Al3AuTi4 (P4/mmm, No. 123) by PBEsol+DMFT → linear specific heat coefficient γ 24.592 mJ/(mol K²)
GaNiSrGe2 (I4mm, No. 107) by PBEsol+DMFT → linear specific heat coefficient γ 3.570 mJ/(mol K²)
Ru2Hf3 (P4/mmm, No. 123) by DFT (r2SCAN) → energy above the hull (EAH) 24 meV/atom, cohesive energy 7.00 eV/atom, Fermi-level density of states 0.47 per eV per atom, band-structure Sommerfeld coefficient γ_band 5.50 mJ/(mol K²), density ρ 13.7 g cm⁻³, ΔHf (incl. SOC) -0.676 eV/atom
NbFe3B2 (Cmmm) by DFT (r2SCAN) → energy above the hull (EAH) 242 meV/atom, cohesive energy 5.63 eV/atom, Fermi-level density of states 0.64 per eV per atom, band-structure Sommerfeld coefficient γ_band 9.06 mJ/(mol K²), density ρ 7.64 g cm⁻³
half-Heusler ZnLiAs (F-43m, No. 216) by DFT (r2SCAN) → vibrational entropy at 50 K 7.5 J/(mol K), vibrational entropy at 100 K 27.0 J/(mol K), vibrational entropy at 200 K 62.4 J/(mol K), vibrational entropy at 298 K 88.5 J/(mol K), vibrational entropy at 600 K 138.0 J/(mol K), vibrational entropy at 1000 K 175.5 J/(mol K)
Ga2La2IBr (P3m1, No. 156) by r2SCAN+rVV10 → energy above the hull (EAH) 1 meV/atom, cohesive energy 4.32 eV/atom, Fermi-level density of states 0.13 per eV per atom, band-structure Sommerfeld coefficient γ_band 1.80 mJ/(mol K²), density ρ 5.62 g cm⁻³, ΔHf (incl. SOC) -1.405 eV/atom
PtCa3Si3 (C2/m, No. 12) by DFT (r2SCAN) → energy above the hull (EAH) 19 meV/atom, cohesive energy 4.49 eV/atom, Fermi-level density of states 0.29 per eV per atom, band-structure Sommerfeld coefficient γ_band 4.69 mJ/(mol K²), density ρ 4.41 g cm⁻³, ΔHf (incl. SOC) -0.783 eV/atom
Ag4Ba3Ge4 (Immm, No. 71) by DFT (r2SCAN) → energy above the hull (EAH) 66 meV/atom, cohesive energy 3.43 eV/atom, Fermi-level density of states 0.50 per eV per atom, band-structure Sommerfeld coefficient γ_band 12.9 mJ/(mol K²), density ρ 6.57 g cm⁻³
CuAgS (Cmcm, No. 63) by DFT (r2SCAN) → heat capacity Cv at 50 K 33.0 J/(mol K), heat capacity Cv at 100 K 50.4 J/(mol K), heat capacity Cv at 200 K 65.4 J/(mol K), heat capacity Cv at 298 K 70.2 J/(mol K), heat capacity Cv at 600 K 73.5 J/(mol K), heat capacity Cv at 1000 K 74.4 J/(mol K)
Ti4Zn (I4/mmm), -1.2% biaxial strain in the (100) plane by PBEsol+DMFT → linear specific heat coefficient γ 17.945 mJ/(mol K²)
Mg4Zn7 (C2/m) by DFT (r2SCAN) → energy above the hull (EAH) 3 meV/atom, cohesive energy 1.71 eV/atom, Fermi-level density of states 0.22 per eV per atom, band-structure Sommerfeld coefficient γ_band 5.7 mJ/(mol K²), density ρ 5.15 g cm⁻³; vs experiment: density 4.8 g/cm³ (directly measured density)
Al2Nb3N (P4132, No. 213) by DFT (r2SCAN) → energy above the hull (EAH) 0.0 meV/atom, cohesive energy 6.01 eV/atom, Fermi-level density of states 0.33 per eV per atom, band-structure Sommerfeld coefficient γ_band 4.62 mJ/(mol K²), density ρ 6.61 g cm⁻³; vs experiment: density 6.61 g/cm³ (cubic, X-ray density from lattice parameter)